{"formula": "Tb2Tc2O7", "sg": "Fd-3m", "xc": "r2SCAN", "remark": "4f moments left out", "total spin moment [μB/formula unit]": 0.00}
{"formula": "Lu3Y2Ge3", "sg": "P6_3/mcm", "xc": "r2SCAN", "magnetic moment [μB/formula unit]": 0.00}
{"formula": "BaCaSn2O6", "sg": "Pmc2_1", "xc": "HSE06", "net moment [μB/formula unit]": 0.00}
{"formula": "BiGa3O6F2", "sg": "Cmmm", "xc": "optB86b-vdW", "total magnetic moment per formula unit [μB]": 0.00}
{"formula": "NiFe5Pt2", "sg": "Cmmm", "xc": "PBEsol", "remark": "another spin order may be lower", "magnetic moment [μB per formula unit]": 15.00}
{"formula": "Zn8Al15BO32", "sg": "R-3m", "xc": "r²SCANh", "net moment per formula unit [μB]": 0.00}
{"formula": "TlBiI4", "sg": "P2/c", "xc": "r²SCAN+rVV10", "total magnetic moment per formula unit [μB]": 0.00}
{"formula": "Au2IrO3", "sg": "C2/m", "xc": "r2SCAN", "remark": "the magnetic order is undecided", "net magnetic moment per formula unit [μB]": 0.1}